Simulation summary

r²SCAN+rVV10 shifted to the HSE06 gap run on Cs2LiInSb2 (space group Ibam) finished: refractive index na at 589 nm = 3.54, b-axis refractive index at 589 nm = 3.26, index of refraction for c-polarized light (589 nm) = 3.68
r²SCAN+U+rVV10 shifted to the HSE06 gap run on Mn2BrCl3 (space group C2/m) finished: refractive index at 589 nm normal to the bc plane = 1.85, index of refraction for c-polarized light (589 nm) = 1.90, b-axis refractive index at 589 nm = 1.90
r²SCAN shifted to the HSE06 gap run on Ag3IF2 (space group C2/m) finished: index of refraction at 589 nm almost perpendicular to the ab-plane = 2.22, b-axis refractive index at 589 nm = 2.24, index of refraction at 589 nm along a principal axis tilted 4° from a = 2.31
r²SCAN shifted to the HSE06 gap run on silver sulfide bromide (space group Cmcm) finished: refractive index na at 589 nm = 2.60, b-axis refractive index at 589 nm = 2.60, index of refraction for c-polarized light (589 nm) = 2.66